First-principles data

- Au4 Ru1 Sc5 in P4/mmm, tetragonal: r2SCAN meta-GGA imaginary part of the dielectric constant due to interband transitions at 0.5 eV 51, imaginary part of the dielectric constant due to interband transitions at 0.75 eV 19, imaginary part of the dielectric constant due to interband transitions at 1 eV 14, imaginary part of the dielectric constant due to interband transitions at 1.25 eV 17, imaginary part of the dielectric constant due to interband transitions at 1.5 eV 9.8, imaginary part of the dielectric constant due to interband transitions at 2 eV 8.7
- Co2 Fe3 Ga3 in R3m, rhombohedral: r2SCAN meta-GGA max. atomic moment 2.93 μB, magnetic polarization J 1.19 T, Fermi-level spin polarization magnitude 41 %, energy change from FM to the most stable non-FM ordering 12 meV per magnetic atom
- Lu1 O1 P1 Zn1 in R-3m, rhombohedral: r2SCAN meta-GGA vibrational contribution to the free energy at 50 K 44 meV per atom, vibrational contribution to the free energy at 100 K 41 meV per atom, vibrational contribution to the free energy at 200 K 27 meV per atom, vibrational contribution to the free energy at 298 K 3 meV per atom, vibrational contribution to the free energy at 600 K -111 meV per atom, vibrational contribution to the free energy at 1000 K -321 meV per atom
- CaAg3Al2 in Cmmm: r2SCAN meta-GGA density 5.924 g/cm3, mean NN distance 2.774 Å, a-axis length 5.357 Å, unit cell dimension b 9.719 Å, unit cell dimension c 4.497 Å, mean distance between the aluminum site and the 8 closest atoms 2.715 Å
- Ba1 Cu1 S3 Sc1 in Cmcm, orthorhombic: r2SCAN meta-GGA maximum phonon frequency 348 1/cm, highest zone-center longitudinal optical phonon frequency 348 1/cm, average phonon frequency ⟨ω⟩ 186 1/cm, Debye temperature θ_D from the average phonon frequency 357 K, largest phonon band gap 0 1/cm, zero-point vibrational energy (ZPVE) 34.6 meV per atom
- As1 In3 N1 Sb1 in Cm, monoclinic: WC calculated energy band gap 0.00 eV
- Au2 Br6 Mn1 in C2/c, monoclinic: r2SCAN+U+rVV10 E_f -0.39 eV/atom
- Cu1 Ga3 Pr1 in I4mm, tetragonal: r2SCAN meta-GGA elastic stiffness C11 149 GPa, elastic stiffness C12 43.9 GPa, elastic stiffness C13 71.4 GPa, elastic stiffness C33 140 GPa, elastic stiffness C44 60.6 GPa, elastic stiffness C66 55.7 GPa
- L21 ErAg2In: r2SCAN meta-GGA (remark: metallic, and in good metals electrons carry most of the heat) Pugh ratio (K/G) 3.20, longitudinal wave velocity 3.55 km/s, S-wave velocity V_S 1.67 km/s, mean acoustic wave velocity 1.88 km/s, Debye temperature (Θ_D) 204 K, glass limit of κ_lat 0.51 W/m·K
- Cr2O3 in R-3c: optB86b-vdW (remark: in its own antiferromagnetic order) net spin moment 0.00 μ_B/atom
- Ag8 Cl48 Li1 Rb15 Tb8 in R3m, rhombohedral, spin polarization neglected: r2SCAN+rVV10 density 3.60 g/cm3
- Ba2 O10 Te3 in C2/m, monoclinic: r2SCAN + SOC valence-band spin splitting 0.00 meV, linear-in-k valence-band spin-splitting parameter 0.00 eV Å, spin-splitting energy ΔE (CB) 0.00 meV, spin-splitting coefficient α_CB 0.00 eV Å
- Na2 Nb4 O11 in Cc, monoclinic: r2SCAN meta-GGA average Bader charge of Na 0.91 e, average Bader charge of Nb 2.90 e, average Bader charge of O -1.22 e
- Al0.8125Ga0.1875As/AlAs0.6875P0.3125 on GaAs0.9375Sb0.0625(001): HSE06 + SOC conduction band offset E_c(AlAs0.6875P0.3125) − E_c(Al0.8125Ga0.1875As) -0.265 eV, valence band offset E_v(Al0.8125Ga0.1875As) − E_v(AlAs0.6875P0.3125) 0.192 eV, calculated energy gap of Al0.8125Ga0.1875As 1.957 eV, calculated energy gap of AlAs0.6875P0.3125 1.885 eV
- Ga1 Mn1 S5 Sn2 in Cmc21, orthorhombic: r2SCAN+rVV10 calculated energy band gap 0.00 eV
- Al2 Ce1 Gd1 O6 in Imm2, orthorhombic: r2SCAN+U magnetic polarization J 0.66 T